Calculated properties

* Ta7Fe (space group Im-3m): PET-OMat-S (machine-learned potential) volume of the unit cell (Z = 2) 276.8 Å³